Simulation summary

Compound & Symmetry & Theory & Result \\
\hline
UPt$_{3}$Cs$_{2}$Se$_{6}$ & Fmmm, orthorhombic & r2SCAN+rVV10 & shortest Pt–Se distance 2.46 Å; shortest U–Se distance 2.84 Å; shortest Cs–Se distance 3.46 Å \\
C$_{3}$H$_{7}$N$_{5}$O$_{6}$ & P$\bar{1}$, No. 2 & r2SCAN+rVV10 & shortest H–O distance 0.97 Å; shortest H–N distance 1.01 Å; shortest C–O distance 1.22 Å; shortest O–N distance 1.24 Å; shortest C–N distance 1.30 Å \\
Rh$_{2}$IrZn & Cm, No. 8 & r²SCAN & shortest Rh–Zn distance 2.62 Å; shortest Rh–Ir distance 2.63 Å \\
MgHF$_{3}$ & P2$_{1}$/m, No. 11 & r2SCAN+rVV10 & shortest H–F distance 1.01 Å; shortest Mg–F distance 1.99 Å \\
Mg$_{3}$Rh$_{2}$PtZn$_{3}$ & P$\bar{6}$2m, No. 189 & r²SCAN & shortest Mg–Pt distance 2.61 Å; shortest Mg–Rh distance 2.61 Å; shortest Rh–Zn distance 2.71 Å \\
Bi$_{6}$CdO$_{4}$(PO$_{4}$)$_{4}$ & P$\bar{1}$, No. 2 & r²SCAN & shortest P–O distance 1.54 Å; shortest Bi–O distance 2.10 Å; shortest Cd–O distance 2.29 Å \\
Y$_{5}$Zn$_{4}$In & P4/mmm, No. 123 & r²SCAN & shortest Y–Zn distance 3.07 Å; shortest Y–In distance 3.26 Å \\
CsLiReCl$_{6}$ & P312, No. 149 & r2SCAN+rVV10 & shortest Re–Cl distance 2.36 Å; shortest Li–Cl distance 2.53 Å; shortest Cs–Cl distance 3.41 Å \\
Y$_{2}$RhB$_{6}$ & Pbam, No. 55 & r²SCAN & B–B nearest-neighbor distance 1.73 Å; shortest Rh–B distance 2.36 Å; shortest Y–B distance 2.62 Å \\
GdCrOS$_{2}$ & C2/m, No. 12 & r²SCAN & shortest Cr–O distance 1.97 Å; shortest Gd–O distance 2.27 Å; shortest Cr–S distance 2.41 Å \\
Pd$_{14}$CuAu & Amm2, No. 38 & r²SCAN & Pd–Pd nearest-neighbor distance 2.72 Å; shortest Pd–Cu distance 2.73 Å; shortest Cu–Au distance 2.75 Å \\
PbHoCuSe3 & Pnma & r²SCAN & shortest Cu–Se distance 2.42 Å; shortest Ho–Se distance 2.82 Å; shortest Pb–Se distance 3.14 Å \\
VMn$_{4}$Al$_{3}$ & P4/mmm, No. 123 & r²SCAN & shortest V–Mn distance 2.60 Å; shortest Mn–Al distance 2.64 Å \\
MgNi$_{2}$PdN & P4/mmm, No. 123 & r²SCAN & shortest Ni–N distance 1.86 Å; shortest Mg–N distance 2.10 Å; shortest Mg–Pd distance 2.63 Å \\
NiIr & Pmmn & r²SCAN & shortest Ni–Ir distance 2.56 Å \\
Sc$_{3}$Pd$_{2}$Zn$_{9}$ & Immm, No. 71 & r²SCAN & Zn–Zn nearest-neighbor distance 2.41 Å; shortest Pd–Zn distance 2.57 Å; shortest Sc–Zn distance 2.90 Å; shortest Sc–Pd distance 2.94 Å \\
BaCaNi3 & P3m1 & r2SCAN+rVV10 & Ni–Ni nearest-neighbor distance 2.36 Å; shortest Ca–Ni distance 2.60 Å; shortest Ba–Ni distance 2.81 Å \\
Rh2SnAs & P21/m & r²SCAN & shortest Rh–As distance 2.43 Å; shortest Rh–Sn distance 2.66 Å \\
Li$_{2}$PdPtH$_{6}$ & R$\bar{3}$, No. 148 & r²SCAN & shortest Pt–H distance 1.71 Å; shortest Pd–H distance 1.80 Å; shortest Li–H distance 2.37 Å \\
YbCo(OH)$_{2}$Cl$_{2}$ & Pm, No. 6 & r2SCAN+U+rVV10 & shortest O–H distance 0.96 Å; shortest Co–O distance 2.01 Å; shortest Yb–O distance 2.25 Å; shortest H–Cl distance 2.45 Å \\
C14H18N2O3S & P-1 & r2SCAN+rVV10 & shortest H–N distance 1.02 Å; shortest C–H distance 1.08 Å; shortest C–O distance 1.22 Å; shortest C–N distance 1.35 Å; C–C nearest-neighbor distance 1.38 Å; shortest C–S distance 1.67 Å \\
thorium tritelluride & P2$_{1}$/m, No. 11 & r2SCAN+rVV10 & Te–Te nearest-neighbor distance 2.76 Å; shortest Th–Te distance 3.19 Å \\
TcRh$_{3}$Na$_{4}$S$_{8}$ & R$\bar{3}$m, rhombohedral & r²SCAN & shortest Rh–S distance 2.41 Å; shortest Tc–S distance 2.44 Å; shortest Na–S distance 2.82 Å \\
Pd2Au6Ga & P-1 & r²SCAN & shortest Pd–Ga distance 2.58 Å; shortest Au–Ga distance 2.74 Å; Au–Au nearest-neighbor distance 2.77 Å \\